Simulation summary

Crystal  Space group  Theory  Result
TaRh3  No. 194  MACE-MPA-0 (machine-learned potential)  unit-cell volume (8 atoms) 118.1 Å³
Sr4CdInSi2  Pmm2  PET-OMAD-S (machine-learned potential)  conventional cell volume 245.1 Å³; number of formula units Z 1
BiSnSbO6  No. 149  r²SCAN  unit cell volume (9 atoms) 123.4 Å³
Ca4AsS2Cl  No. 139  GGA-PBEsol  volume of the conventional unit cell (Z = 2) 378.4 Å³; volume per atom 23.65 Å³
ZnCdO4  P21/c  SevenNet-l3i5 (machine-learned potential)  unit cell volume 138.6 Å³; number of atoms in the cell 12
NaYI3  No. 188  r2SCAN+rVV10  cell volume (10 atoms) 358.6 Å³
Cd5ZnSe6  No. 12  MACE-MPA-0 (machine-learned potential)  conventional cell volume (Z = 2) 576.2 Å³
WS3  Im-3  GGA-PBEsol  volume of the unit cell 584.9 Å³; number of atoms in the cell 32; volume per atom 18.28 Å³
NbW2MoSi8  No. 65  r²SCAN  unit cell volume 328.2 Å³; number of atoms in the cell 24
CaZrIr  No. 129  r²SCAN  cell volume 148.2 Å³; number of formula units Z 2
MgCdZn2  I4/mmm  BEEF-vdW  cell volume 153.4 Å³; number of formula units Z 2
CsW3O9  No. 191  SevenNet-l3i5 (machine-learned potential)  unit cell volume (13 atoms) 191.6 Å³; volume per atom 14.74 Å³
LiCr2F6  P321  r2SCAN+U  cell volume (Z = 3) 307.3 Å³; volume per atom 11.38 Å³
hexagonal Gd2O3  P-3m1  LDA  conventional cell volume (5 atoms) 67.41 Å³
FeTaF6  No. 225  r²SCAN  volume of the unit cell 517.7 Å³; number of atoms in the cell 32
Zr4AlGe  No. 97  SCAN+rVV10  unit cell volume 242.3 Å³; number of formula units Z 2; volume per atom 20.19 Å³
2H-AuAlO2  -  SevenNet-0 (machine-learned potential)  unit cell volume 92.18 Å³; number of atoms in the cell 8; volume per atom 11.52 Å³
potassium yttrium carbonate  No. 149  r²SCAN  unit-cell volume (Z = 1) 141.4 Å³; volume per atom 14.14 Å³
Ni3Cu  R-3m  SevenNet-0 (machine-learned potential)  conventional cell volume (hexagonal axes) 132.2 Å³; number of atoms in the cell 12
rock-salt HfN  Fm-3m  r²SCAN  cell volume 92.69 Å³; number of formula units Z 4; volume per atom 11.59 Å³
Be2GeO4  No. 148  r²SCAN  unit cell volume (hexagonal axes) 1188 Å³; number of atoms in the cell 126; volume per atom 9.430 Å³
MgTi4N5  No. 71  r²SCAN  unit-cell volume 190.4 Å³; number of atoms in the cell 20
rhombohedral boron carbide  -  revPBE  unit cell volume (hexagonal axes, Z = 9) 340.9 Å³; volume per atom 7.576 Å³
Ge2SnSi3N8  No. 8  GGA-PBE  cell volume 276.6 Å³; number of formula units Z 2
Fe5Al8  No. 217  r²SCAN  volume of the unit cell 683.8 Å³; number of atoms in the cell 52; volume per atom 13.15 Å³
GaInSiGeO7  No. 1  MACE-MPA-0 (machine-learned potential)  unit cell volume (Z = 1) 131.0 Å³
HfZrGe2Se8  No. 82  GGA-PBEsol  volume of the conventional unit cell (24 atoms) 536.7 Å³
MgAl2Te4  No. 166  PBEsol+D3  unit cell volume (hexagonal axes, Z = 3) 635.8 Å³; volume per atom 30.28 Å³
HfCl4  P2/c  PET-OMat-S+D3(BJ) (machine-learned potential)  unit cell volume 274.1 Å³; number of formula units Z 2
niobium diiodide  No. 216  r²SCAN  unit cell volume (48 atoms) 1447 Å³; volume per atom 30.14 Å³
Na3BiSe3  No. 198  GGA-PBE  volume of the conventional unit cell (28 atoms) 738.8 Å³; volume per atom 26.39 Å³
Na2Ta5S12  No. 157  r²SCAN  unit cell volume (Z = 1) 429.2 Å³